Crystal & Symmetry & System & Theory & Median group velocity of heat-carrying phonons along the direction of highest thermal conductivity [km s⁻¹] & Median relaxation time τ of the heat carriers in the direction of maximum thermal conductivity [ps] \\
\hline
PrYbS$_{3}$ & Cmcm & at 300 K & DFT (r2SCAN) & 1.8 & 9.2 \\